Computed values

Crystal, Space group, Case, Functional, Result
tetragonal Mg₂NiRh, #123, -, r²SCAN, reflectance at 450 nm 53 %; reflectance at 550 nm 62 %; reflectance at 633 nm 64 %; reflectance at 650 nm 64 %
tetragonal AgIn₅Te₈, #111, holes, HSE06 with spin–orbit coupling, maximum PF/τ at 300 K with a Seebeck coefficient of at least 100 μV/K in magnitude 14 ×10¹⁰ W/(m K² s)